Computed values

r²SCAN+rVV10 run on BaSrAg₂As₂ (#164) finished: heat capacity at 50 K and constant volume = 75.0 J/(mol K), heat capacity at 100 K and constant volume = 120.6 J/(mol K), heat capacity at 200 K and constant volume = 141.0 J/(mol K), heat capacity at 298 K and constant volume = 145.8 J/(mol K), heat capacity at 600 K and constant volume = 148.8 J/(mol K), heat capacity at 1000 K and constant volume = 149.4 J/(mol K)
r2SCAN run on Na₂MgPb (#194) finished: heat capacity at 50 K and constant volume = 43.6 J/(mol K), heat capacity at 100 K and constant volume = 75.2 J/(mol K), heat capacity at 200 K and constant volume = 92.0 J/(mol K), heat capacity at 298 K and constant volume = 96.0 J/(mol K), heat capacity at 600 K and constant volume = 98.8 J/(mol K), heat capacity at 1000 K and constant volume = 99.6 J/(mol K)
r2SCAN run on Ca₄GeS₅ (#79) finished: heat capacity at 50 K and constant volume = 54 J/(mol K), heat capacity at 100 K and constant volume = 142 J/(mol K), heat capacity at 200 K and constant volume = 212 J/(mol K), heat capacity at 298 K and constant volume = 231 J/(mol K), heat capacity at 600 K and constant volume = 245 J/(mol K), heat capacity at 1000 K and constant volume = 248 J/(mol K)
r2SCAN run on V₃Te (#223) finished: heat capacity at 50 K and constant volume = 13.6 J/(mol K), heat capacity at 100 K and constant volume = 47.2 J/(mol K), heat capacity at 200 K and constant volume = 80.4 J/(mol K), heat capacity at 298 K and constant volume = 90.4 J/(mol K), heat capacity at 600 K and constant volume = 97.2 J/(mol K), heat capacity at 1000 K and constant volume = 98.8 J/(mol K)